DFT results

Within r²SCAN+rVV10, MnTiO<sub>3</sub> (01-12) on an InGaN<sub>2</sub> (010) [wurtzite (10-10)] substrate is found to have a work of separation per unit area of 1.50 J/m^2, a shortest interatomic distance across the interface of 2.08 Å and an interface dipole barrier of 0.12 eV.
Within r2SCAN meta-GGA, CuZnP<sub>2</sub>O<sub>7</sub> in #2 is found to have an electron effective mass for density of states calculations of 15 m₀, a N<sub>C</sub> (300 K) of 1.5e+21 cm^-3, an energy offset of the next same-spin conduction band of 0.02 eV, a hole eff. mass of 7.9 m₀, a density of states effective mass of holes of 7.1 m₀ and a VB effective density of states at 300 K of 4.7e+20 cm^-3.
NpGa2 in P6/mmm was studied in r2SCAN meta-GGA, where its E<sub>hull</sub> equals 0.0 meV per atom, its crystal binding energy relative to isolated atoms equals 3.89 eV per atom, its volumetric mass density equals 9.59 g/cm^3 and its SOC-corrected formation energy equals -0.508 eV per atom.
Ti2HfS4Se2 in Cm was studied in r²SCAN+D3(BJ), where its average volume per atom equals 21.1 Å³ per atom.